First-principles data

r2SCAN run on ScCr2Pd9 (space group P4/mmm, tetragonal) finished: conventional cell volume = 181.1 Å³, number of formula units Z = 1, volume per atom = 15.09 Å³
HSE06 run on MgCN2 (space group R-3m) finished: cell volume V (hexagonal axes, 12 atoms) = 130.6 Å³
r2SCAN run on RaSiC3 (space group P6/mmm, hexagonal) finished: unit cell volume (10 atoms) = 171.6 Å³
PBEsol run on CaPd2PSi (space group I4mm, tetragonal) finished: volume of the unit cell = 165.7 Å³, number of atoms in the cell = 10
PBE run on TiCr6Sn6 (space group Cmmm, orthorhombic) finished: volume of the conventional unit cell = 464.4 Å³, number of atoms in the cell = 26, volume per atom = 17.86 Å³
B3LYP run on chalcopyrite copper indium selenide (space group I-42d, tetragonal) finished: unit-cell volume (Z = 4) = 419.2 Å³
r2SCAN+rVV10 run on NiHf2Te4 (space group Cm, monoclinic) finished: cell volume (Z = 2) = 398.2 Å³, volume per atom = 28.44 Å³
r2SCAN run on Cu2MnSn (space group Fm-3m) finished: cell volume V (16 atoms) = 238.4 Å³
PBEsol run on TaNb2SbO10 (space group P4mm, tetragonal) finished: volume of the unit cell = 261.4 Å³, number of atoms in the cell = 14
MACE-MPA-0 (machine-learned potential) run on GePb3 (space group I-42d, tetragonal) finished: volume of the conventional unit cell = 595.4 Å³, number of formula units Z = 4
revPBE+D3 run on kesterite CZGS finished: unit cell volume (16 atoms) = 288.8 Å³, volume per atom = 18.05 Å³
AM05 run on C15 LaRu2 finished: unit cell volume (24 atoms) = 437.0 Å³, volume per atom = 18.21 Å³
PBEsol run on SrTiO3 (strontium titanium oxide) (space group Amm2, orthorhombic) finished: unit-cell volume = 118.4 Å³, number of atoms in the cell = 10
r2SCAN run on Cu2ZnO3 (space group Pmmn) finished: unit-cell volume = 122.9 Å³, number of formula units Z = 2
r2SCAN+U run on NiMn3(PO4)4 (space group Pm, monoclinic) finished: volume of the unit cell = 265.2 Å³, number of formula units Z = 1
PBE run on YFe2SiC (space group Cmcm, orthorhombic) finished: volume of the conventional unit cell (Z = 4) = 263.8 Å³, volume per atom = 13.19 Å³
r2SCAN run on Na15Sn4 (space group I-43d, cubic) finished: cell volume V = 2232 Å³, number of atoms in the cell = 76
MACE-MPA-0 (machine-learned potential) run on Si5C3Sn2 (space group Cm, monoclinic) finished: unit cell volume = 341.0 Å³, number of formula units Z = 2
MACE-MPA-0 (machine-learned potential) run on BaRhBiO6 (space group P-31m) finished: unit cell volume (18 atoms) = 307.8 Å³
PBEsol run on VTiTaSi3 (space group Imm2, orthorhombic) finished: volume of the unit cell = 187.1 Å³, number of formula units Z = 2, volume per atom = 15.59 Å³
GFN1-xTB (tight binding) run on GaAl4As4Bi (space group R3m, rhombohedral) finished: cell volume V (hexagonal axes, Z = 3) = 738.5 Å³, volume per atom = 24.62 Å³
HSE06 run on Cs3Au2I (space group P4/mmm) finished: volume of the unit cell = 269.7 Å³, number of atoms in the cell = 6
HSE06 run on honeycomb sodium iridate finished: unit-cell volume (24 atoms) = 270.0 Å³, volume per atom = 11.25 Å³
r2SCAN+U run on LiNiO2 (lithium nickelate) (space group I41/amd, tetragonal) finished: unit cell volume (32 atoms) = 265.6 Å³, volume per atom = 8.300 Å³